First-principles data

r2SCAN predicts that Al3BP4 in Pmm2 has a unit-cell volume of 145.2 Å³ and a number of formula units Z of 1.

r2SCAN+rVV10 predicts that monoclinic In2ZnSe2S2 in C2 has a cell volume of 353.4 Å³ and a number of atoms in the cell of 14.

r2SCAN gives orthorhombic MnBe3N3 in Cmcm a unit cell volume of 211.7 Å³, a number of formula units Z of 4 and a volume per atom of 7.560 Å³.

r2SCAN predicts that monoclinic BiAgO2 in P21/m has a cell volume (8 atoms) of 143.2 Å³.